DFT results

Crystal & Space group & System & Method & Remark & Result \\
\hline
rhombohedral Mg6PdPt & R-3m & - & DFT-r2SCAN & - & width of hyperbolic range 0.00 eV; mean interband ε2 from 800 to 2500 nm 19 \\
Pm-3m TbMg(111) on Fm-3m HfO2(111), fit 2 & - & - & r²SCAN+rVV10 & this method failed a lab check: work of separation & work of separation 1.18 J/m² \\
tetragonal TiTa4Re5 & P4/mmm & - & DFT-PBEsol & - & elastic constant C33 494.5 GPa; elastic constant C44 121.7 GPa; Poisson's ratio (Hill average) 0.296; longitudinal speed of sound in a polycrystal 5.102 km/s; transverse speed of sound in a polycrystal 2.745 km/s; elastic Debye temperature 364.2 K \\
tetragonal ordered CdSn0.5Si0.5P2 & I-4 & substitutional Sb on the Sn site, defect formation energy minimized over growth conditions & r²SCAN with HSE06 band edges & - & formation energy with Fermi level at valence band top (charge +1) 0.04 eV; formation energy with Fermi level at valence band top (charge 0) 1.45 eV; formation energy with Fermi level at valence band top (charge -1) 3.17 eV \\
hexagonal TaCoIr & P6_3/mmc & - & DFT-r2SCAN & - & permittivity at 633 nm (ε1) 17; permittivity at 633 nm (ε2) 32 \\
trigonal PtCu2Al2 & P3m1 & (11-20) facet, 8.1 Å slab & DFT-HSE06 & doubtful: it includes the strain energy of another functional's geometry & surface energy 1.42 J/m² \\
tetragonal Mg2YPd2 & I4/mmm & - & PET-OMat-S (machine-learned potential) & without LO-TO splitting & highest zone-center phonon 334 cm⁻¹ \\
tetragonal ordered MgGe0.5Si0.5N2 & I-4 & - & r²SCAN+D3(BJ) & - & computed smallest direct gap 4.203 eV \\
monoclinic MgRh4Ir & C2/m & - & DFT-r2SCAN & - & formation energy -0.11 eV per atom \\
delafossite AgCrO2 & - & for T = 600 K & r²SCAN+U & - & cubic forces at classical thermal displacements percent of harmonic 22; four phonon percent of heat carrying phonons scattering 19; tunnelling percent of conductivity 1 \\
Pna21 ZnCl2(010) on C2/m Ga2O3(100) & - & - & r²SCAN+rVV10 with HSE06 band edges & - & valence offset (film less substrate) 0.262 eV; conduction offset (film less substrate) 1.66 eV \\
tetragonal Cu2MgO4 & I4_1/a & - & DFT-r2SCAN & - & bulk modulus 145 GPa \\
InCuGa2O4 & P-6m2 & (11-20) surface, 7.5 Å film & MS2 & doubtful: it includes the strain energy of another functional's geometry & surface energy 1.35 J/m² \\
Mn3Pd4Zn & I4/mmm & - & DFT-r2SCAN & - & formation energy -0.55 eV per atom \\
Mg2Si2P3As & C2 & - & DFT-r2SCAN & without LO-TO splitting & highest zone-center phonon 475 cm⁻¹ \\
tetragonal Tb2Ti2O5S2 & I4/mmm & substitutional N on the O site, on the 8g position, fractional coordinates 0, 0.5, 0.1 & DFT-HSE06 & further charges may be stable; 4f levels left out & transition level above valence band (0/-1) 0.00 eV; transition level below conduction band (0/-1) 1.89 eV \\